Simulation summary

* KTiO(AsO4) (Pna21): LDA E_form -2.43 eV/atom